First-principles data

When monoclinic Rb<sub>2</sub>TaCl<sub>4</sub>F<sub>2</sub> in C2/m, no. 12 is calculated with r2SCAN+rVV10, the NN Ta–F separation is 1.91 Å, the NN Ta–Cl separation is 2.44 Å and the NN Rb–F separation is 3.06 Å.
We ran r²SCAN on a (1 0 1) slab of tetragonal SrPdGe<sub>2</sub>Si in I4mm, no. 107 (top layer Ge, then Pd) and found that its work function is 4.71 eV.
When a SnSe (010) [Cmcm]/6H SiC (10-10) junction is calculated with r2SCAN+rVV10, the minimum distance across the interface d<sub>min</sub> is 2.22 Å and the interface dipole barrier is -1.06 eV.
When hexagonal SrNiPdSi in P-6m2, no. 187 is calculated with SOGGA, the ΔE<sub>f</sub> is -0.58 eV atom⁻¹.
When a (0 0 1) slab of monoclinic K<sub>2</sub>Y<sub>4</sub>Cu<sub>4</sub>Se<sub>9</sub> in C2/m, no. 12 (top layer Se, then Y and, on the other side, top layer Se, then KCu) is calculated with r²SCAN, the γ<sub>avg</sub> is 0.45 J/m^2 and the tensile surface stress averaged over both faces and all in-plane directions is 0.1 N/m.
When CB electrons in trigonal Hf<sub>2</sub>(CN<sub>2</sub>)N<sub>2</sub> in P-3m1, no. 164 is calculated with r2SCAN with spin–orbit coupling, the Seebeck coefficient at 900 K and a carrier concentration of 1e+18 cm⁻³ is -699 μV/K, the Seebeck coefficient at 900 K and a carrier concentration of 1e+19 cm⁻³ is -501 μV/K, the Seebeck coefficient at 900 K and a carrier concentration of 1e+20 cm⁻³ is -303 μV/K and the Seebeck coefficient at 900 K and a carrier concentration of 1e+21 cm⁻³ is -115 μV/K.
We ran r²SCAN on HfCo6As4 in P-6m2 and found that its Hf-site V<sub>zz</sub> is -8.13 ×10²¹ V/m², its asymmetry parameter η of the Hf EFG tensor is 0.17, its magnitude of e²qQ/h at the Hf site is 662 MHz and its highest zero-field quadrupole resonance frequency of the Hf nuclei is 142 MHz.
We ran SevenNet-l3i5 (machine-learned potential) on Ru3CoPtNi in P4mm and found that its bulk elastic modulus is 233 GPa.